DFT results

Compound & Space group & System & Theory & Remark & Result & experiment \\
\hline
CaCu2SiSe4 & I-42m & - & DFT-r2SCAN & has imaginary modes & most negative phonon frequency -43 1/cm; high-frequency edge of the phonon DOS 435 1/cm; maximum longitudinal phonon frequency at the Gamma point 435 1/cm & - \\
Sn$_{3}$Ge & Pmc2$_{1}$ & temperature: 300, bands: hse06, doping: 20 & r²SCAN's bands fitted to HSE06's (with spin-orbit coupling) & - & E$_{g}$ used (HSE06+SOC, < 0 for band overlap) -0.06 eV & - \\
CsErS2 & P63/mmc & - & DFT-HSE06 & - & ion-clamped dielectric constant 4.54; optical index n 2.13; birefringence Δn 0.093; normal-incidence reflectance below the band gap 0.130; electronic polarizability 14.4 Å³ per formula unit & - \\
YbNi3 & R-3m & - & DFT-r2SCAN & - & density of states at the Fermi energy including spin-orbit interaction 2.25 per eV per atom & - \\
Ge3N4 & P31c & interstitial H & r²SCAN with HSE06 band edges & - & E(+1/−1) - E$_{VBM}$ 3.28 eV; E$_{CBM}$ - E(+1/−1) 0.51 eV & - \\
Y4BiSb2Se & P2/m & - & r²SCAN+rVV10 & - & optical absorption per unit volume of a small spherical particle in water between 400 and 700 nm 12 μm²/μm³; optical absorption per unit volume of a small spherical particle in water between 700 and 1350 nm 6.2 μm²/μm³ & - \\
CdBeTe$_{2}$ & I-42d & point defect Li$_{\mathrm{Cd}}$ & r²SCAN+rVV10 with HSE06 band edges & - & E(0/−1) - E$_{VBM}$ 0.06 eV; E$_{CBM}$ - E(0/−1) 2.68 eV & - \\
Lu$_{2}$ZrIn & P4/mmm & on the lattice of Sc2ZrIn & TM & doubtful: the cell isn't fully relaxed & electronic DOS in a window of about ±0.2 eV centered on the Fermi energy 0.885 states/eV per atom; mean Fermi velocity ⟨v$_{F}$⟩ 3.229 10⁵ m/s & - \\
Fe$_{13}$Ge$_{2}$ & P-1 & - & DFT-r2SCAN & - & magnetic moment 2.23 μB/atom & - \\
Cd$_{3}$ZnSe$_{4}$ & P-43m & - & r²SCAN and r²SCAN+rVV10 & signs depend on the cell's orientation & ionic contribution to the Pockels coefficient r$_{41}$ -0.69 pm/V & - \\
LaOs$_{2}$ & P6$_{3}$/mmc & - & revPBE+D3 & - & a 5.324 angstrom; c lattice constant 9.134 angstrom & a = 5.419, c = 9.083 Å (MgZn2 type (C14)) \\
Sc$_{2}$Rh$_{3}$Ga & P-3m1 & - & DFT-r2SCAN & - & calculated band gap 0.00 eV & - \\